Simulation summary

Ti3Co (space group Immm, no. 71) by CHGNet 0.3.0 (machine-learned potential) => cell volume (Z = 2) 121.3 Å³, volume per atom 15.17 Å³